At the r²SCAN with HSE06 band edges level, the Si(110)–ScSi interface, with segregated Sb (remark: this method failed its lab check) shows a Schottky barrier to the conduction band of 0.31 eV and a Schottky barrier to the valence band of 0.81 eV.
At the r2SCAN level, CuMgAuO4 (Imma, orthorhombic) shows a high-frequency dielectric constant ε_∞ of 5.66, an ionic dielectric constant ε_ion of 2.50, a refractive index of 2.38, a birefringence Δn of 0.684, a normal-incidence reflectance below the band gap of 0.167 and a high-frequency polarizability α_∞ of 13.6 Å³ per formula unit.